We ran non-SCC DFTB (tight binding) on silicon(IV) oxide (space group Pna21) and found that its unit cell volume is 167.2 Å³ and its number of atoms in the cell is 12.

We ran DFT-PBEsol on V2CuS4 (space group F-43m) and found that its unit cell volume is 892.6 Å³ and its number of atoms in the cell is 56.

When AgCsCl3 (space group I4/mmm) is calculated with DFT-PBE, the unit cell volume is 602.8 Å³ and the number of atoms in the cell is 20.

We ran DFT (LDA) on iodine(III) fluoride (space group Cmc21) (remark: doubtful) and found that its unit cell volume (Z = 4) is 248.9 Å³.

We ran DFT-r2SCAN on CoLa2MgO6 (space group R-3) and found that its unit cell volume (hexagonal axes, 30 atoms) is 341.5 Å³.

We ran DFT-r2SCAN on ordered La2Sn0.5Si0.5 (space group P21/m) and found that its unit cell volume is 375.6 Å³ and its number of atoms in the cell is 12.

When InIrCa2O6 (space group C2/m) is calculated with DFT-r2SCAN, the unit cell volume (20 atoms) is 250.0 Å³.

We ran DFT-r2SCAN on Mo2MgCaN4 (space group P21/m) and found that its unit cell volume is 171.4 Å³, its number of formula units Z is 2 and its volume per atom is 10.71 Å³.